{"formula": "gallium impurity on the Si site at the Si(001)/SiO2 interface, structural model including a dimer", "case": "1.69×10¹⁴ per cm²", "xc": "r2SCAN", "remark": "a nearly equal site gives another shift; an idealized interface; this method failed its lab check", "solute segregation energy ΔE_seg referenced to a bulk-like site in Si [eV]": -0.05}
{"formula": "boron replacing germanium at the interface between NiGe(001) and Ge(001)", "case": "1.03×10¹⁴ per cm²", "xc": "r2SCAN", "remark": "another sort of site lies lower; the contact is strongly strained; an idealized interface; this method failed its lab check", "solute segregation energy ΔE_seg referenced to a bulk-like site in Ge [eV]": -0.42, "energy of segregation to the interface from within NiGe [eV]": -0.82, "site energy inside NiGe with respect to that inside Ge [eV]": 0.40}
{"formula": "Pt in place of Ti at the interface of TiSi(010) on Si(110)", "case": "1.59×10¹⁴ per cm²", "xc": "r2SCAN", "remark": "another sort of site lies lower; a nearly equal site gives another shift; the contact is strongly strained; an idealized interface; this method failed its lab check", "energy of segregation to the interface from within TiSi [eV]": -0.91}
{"formula": "S in place of Ge or Si at the interface of C49-TiSi2(010) on Si0.5Ge0.5(001)", "case": "0.81×10¹⁴ per cm²", "xc": "r2SCAN", "remark": "a nearly equal site gives another shift; an idealized interface; this method failed its lab check", "energy of segregation to the interface from within Si0.5Ge0.5 [eV]": -3.31, "segregation energy from bulk C49-TiSi2 [eV]": -2.48, "ΔSBH for electrons (doped − undoped) [eV]": 0.01}
{"formula": "interfacial Zn_Ge or Zn_Si defect in the Si0.75Ge0.25/Si(001) heterostructure", "case": "1.69×10¹⁴ per cm²", "xc": "HSE06", "remark": "the alloy is an ordered stand-in", "solute segregation energy ΔE_seg referenced to a bulk-like site in Si [eV]": -0.32, "energy of segregation to the interface from within Si0.75Ge0.25 [eV]": 0.04, "site energy inside Si0.75Ge0.25 with respect to that inside Si [eV]": -0.36}